Computed values

| formula | symmetry | method | states at the Fermi level [per eV per atom] |
|---|---|---|---|
| Pd4Sr3P4 | Pmmm | r²SCAN | 0.26 |
| Pt3RhB2 | Pm | r²SCAN | 0.30 |
| InAu5La6 | Immm | r²SCAN | 0.72 |
| NiBaSb2 | Cmcm | r2SCAN+rVV10 | 0.35 |
| V2AsN | P63/mmc | r²SCAN | 0.87 |
| Ga2PdZr | Cmcm | r²SCAN | 0.46 |
| Ru2Y13 | P-1 | r²SCAN | 0.90 |
| Ti6C3ON2 | C2/m | r²SCAN | 0.32 |
| Ti4BBi2 | I4/m | r²SCAN | 0.54 |
| TcCrY2Si2C | Cm | r²SCAN | 0.51 |
| CaSr5As4 | Immm | r2SCAN+rVV10 | 0.018 |
| Zn4Cu5 | I4/mmm | r²SCAN | 0.26 |
| ZnAg2Ca2 | P4/mbm | r²SCAN | 0.53 |
| Sn5Ga2In12 | C2/m | r²SCAN | 0.47 |
| YPd12B4 | Im-3 | r²SCAN | 0.18 |
| In3Pt12Ni | P4/mmm | r²SCAN | 0.83 |
| VTi2S4 | C2/m | r²SCAN | 0.31 |
| La4HfN5 | I4 | r²SCAN | 0.21 |
| MoRu3 | Imm2 | r²SCAN | 0.83 |
| ZnCu4Ni15 | P4/mmm | r²SCAN | 0.80 |
| CaRh4P2 | P42/mnm | r²SCAN | 0.45 |
| Pd8GeBi2 | C2/m | r²SCAN | 0.35 |
| Cu2IrLa2 | C2/m | r²SCAN | 0.68 |
| Fe3Co3Ge2 | Pmmm | r²SCAN | 0.30 |
| Ni12Ti2P7 | P-6 | r²SCAN | 0.40 |
| Ga4Ca | I4/mmm | r²SCAN | 0.15 |
| PtPd3Hf2 | P4mm | r²SCAN | 0.57 |
| AlW3 | Cmmm | r²SCAN | 0.40 |
| AlIn3Sr6 | P21/m | r²SCAN | 0.30 |
| Fe2Pd8In | C2/m | r²SCAN | 0.53 |
| Au2RhZr | P4/nmm | r²SCAN | 0.54 |
| Ga2Cu5S7 | C2 | r²SCAN | 0.59 |